Simulation summary

FeCo3S4 (I-42m, no. 121) / r2SCAN+D3(BJ) (remark: doubtful; another spin order may be lower) / total magnetization per formula unit: 2.93 μB
Sm3Fe4ThO12 (Pm) / DFT-HSE06 (remark: 4f moments left out) / total magnetization per formula unit: 0.6 μB
silicon dichloride (P2_1/m, no. 11) / r2SCAN+rVV10 / total magnetization per formula unit: 0.00 μB
K2In2B2P4O16(OH)2 (P-1) / DFT-r2SCAN / total magnetization per formula unit: 0.00 μB